With DFT (PBEsol), we obtain for Hg2Pb6S3Se5 in Pm a unit cell volume of 431.8 Å³ and a number of formula units Z of 1.

Calculations on Ga6N5P in Cm with PET-MAD-S 1.6 (machine-learned potential) yield a cell volume of 303.0 Å³ and a number of formula units Z of 2.